Simulation summary

r²SCAN predicts that Co1 Mn1 N2 (space group R3m) has a cell volume V (hexagonal axes) of 123.0 Å³ and a number of atoms in the cell of 12.
PBEsol gives tantalum(IV) sulfide (TaS₂) (space group P4₂/mnm) a cell volume V (Z = 2) of 117.9 Å³.
PBEsol predicts that Hf2Zr3CN4 (space group R-3m) has a cell volume V (hexagonal axes) of 354.1 Å³, a number of atoms in the cell of 30 and a volume per atom of 11.80 Å³.
PBE predicts that galena (lead(II) sulfide) has a cell volume V of 217.3 Å³ and a number of formula units Z of 4.